1. CaNiIn3 (Pmma): r2SCAN magnetic moment 0.00 μB/formula unit
2. Ba3MnNbO7 (I4mm): r2SCAN+U (remark: the magnetic order is undecided) magnetic moment per formula unit 3.89 μB
3. NbMoN (P4/nmm): r2SCAN magnetic moment 0.00 μB/formula unit
4. La6Fe13Al (I4/mcm): r2SCAN (remark: the magnetic order is undecided) net moment 0.00 μB/formula unit
5. Sr15ZnSn16O48 (I-42m): HSE06 net moment per formula unit 0.00 μB
6. Nb3Mo (Cmmm): r2SCAN magnetic moment 0.00 μB per formula unit
7. Rb2EuCuCl6 (I4/mmm): r2SCAN+rVV10 (remark: the magnetic order is undecided) total magnetic moment per formula unit 6.0 μB
8. Ca2CdF6 (Immm): r2SCAN total spin moment 0.00 μB/formula unit